DFT results

## PbOsO3 [I41/amd], neutral Pb vacancy, 40-atom cell, from the pure elements
PET-MAD-S 1.6 (machine-learned potential) results
defect formation enthalpy ΔH_f: 0.8 eV

## ordered InSb₀.₅As₀.₅ [I-42d], neutral In vacancy, In-rich
r²SCAN+rVV10 results
defect formation enthalpy ΔH_f: 2.9 eV

## Ti₃Fe [Cmcm], neutral Ti vacancy (14-fold site), 24-atom cell, Fe-rich
PBEsol results
defect formation enthalpy ΔH_f: 2.4 eV

## Mg₁₄CoMnO₁₆ [P4/mmm], neutral Mg vacancy, site 2e at 0 0.5 0.5, Mg-rich
r²SCAN+U results
defect formation enthalpy ΔH_f: 4.5 eV

## Pb5Sn2Se7 [P-1], neutral Se vacancy (next to 5 Pb and 1 Sn), 28-atom cell, from the pure elements
PET-OMat-S (machine-learned potential) results
defect formation enthalpy ΔH_f: 2.2 eV

## MgCd₅Te₆ [P2], neutral Mg antisite on the Cd site (site 1 of 3), 24-atom cell, from the pure elements
HSE06 results
remark: doubtful: it includes the strain energy of another functional's geometry
defect formation enthalpy ΔH_f: -0.9 eV

## NbCo2Te3 [P21/m], neutral Te vacancy (next to 3 Co and 2 Nb), 24-atom cell, from the pure elements
r2SCAN results
remark: doubtful: it includes the strain energy of another functional's geometry
defect formation enthalpy ΔH_f: 2.4 eV

## orthorhombic LaTiO3 [Pnma], neutral La vacancy, La-rich
r²SCAN+U results
defect formation enthalpy ΔH_f: 3.8 eV

## Ti₅Nb₂Au [I4/mmm], neutral Ti vacancy (next to 8 Ti), 32-atom cell, from the pure elements
r²SCAN+SOC results
remark: doubtful: it includes the strain energy of another functional's geometry
defect formation enthalpy ΔH_f: 1.3 eV

## MgZnIn4O8 [R3m], neutral O vacancy (next to 2 In, 1 Mg and 1 Zn), 28-atom cell, from the pure elements
LDA results
remark: doubtful: it includes the strain energy of another functional's geometry
defect formation enthalpy ΔH_f: 4.4 eV

## Mg₇InSn₂ [I4/mmm], neutral Sn vacancy, 30-atom cell, from the pure elements
rev-vdW-DF2 results
remark: doubtful: it includes the strain energy of another functional's geometry
defect formation enthalpy ΔH_f: 1.6 eV

## LaNi₈P₂ [C2/m], neutral Ni vacancy (next to 9 Ni and 2 P), 33-atom cell, from the pure elements
r²SCAN+rVV10 results
defect formation enthalpy ΔH_f: 1.2 eV

## zinc blende CoN, neutral N vacancy, N-rich
r2SCAN results
defect formation enthalpy ΔH_f: 0.7 eV

## ordered Ge₀.₄₃₇₅Si₀.₅₆₂₅ [Cm], neutral Si vacancy (site 3 of 9), 48-atom cell, Si-rich
HSE06 results
remark: doubtful: it includes the strain energy of another functional's geometry
defect formation enthalpy ΔH_f: 4.0 eV

## Ti₆CoGa₂ [P-62m], neutral H in an interstitial position, 27-atom cell, from the pure elements
r2SCAN results
defect formation enthalpy ΔH_f: -0.7 eV

## WMoAs₂Br₂ [P3m1], neutral Mo antisite on the W site, 24-atom cell, from the pure elements
MACE-MPA-0+D3(BJ) (machine-learned potential) results
defect formation enthalpy ΔH_f: -0.6 eV